{"formula": "Al1 P1 Pt5", "sg": "P4/mmm", "xc": "MACE-MPA-0 (machine-learned potential)", "volume of the unit cell [Å³]": 106.5, "number of formula units Z": 1}
{"formula": "NbP", "sg": "Fm-3m", "xc": "PET-OMat-S (machine-learned potential)", "volume of the unit cell [Å³]": 132.0, "number of formula units Z": 4}
{"formula": "Cd1 Ni3 O4", "sg": "C2/m", "xc": "DFT (PBEsol)", "volume of the unit cell [Å³]": 157.5, "number of atoms in the cell": 16}
{"formula": "Al6 Ca1 Pd1", "sg": "P4/mmm", "xc": "HSE06 hybrid DFT", "volume of the unit cell (Z = 1) [Å³]": 154.6, "volume per atom [Å³]": 19.32}
{"formula": "Be1 Ge1 N2", "sg": "P-6m2", "xc": "PBE+D3(BJ)", "volume of the unit cell [Å³]": 42.04, "number of atoms in the cell": 4}
{"formula": "Hg3 S2 Se1", "sg": "P3m1", "xc": "MACE-MPA-0+D3(BJ) (machine-learned potential)", "volume of the unit cell (6 atoms) [Å³]": 163.5, "volume per atom [Å³]": 27.25}
{"formula": "Ga1 Rh3 Sc2", "sg": "R-3m", "xc": "r2SCAN meta-GGA", "volume of the unit cell (hexagonal axes) [Å³]": 292.3, "number of atoms in the cell": 18, "volume per atom [Å³]": 16.24}
{"formula": "Ge3 S2 Se1", "sg": "Ima2", "xc": "r²SCAN+rVV10", "volume of the unit cell (24 atoms) [Å³]": 530.9}